formula; symmetry; case; functional; mean tensile surface stress (τ11 + τ22)/2 [N/m]
tetragonal Ti2Bi intermetallic; #139; (001) surface, terminated by Bi over Ti; DFT-r2SCAN; 0.6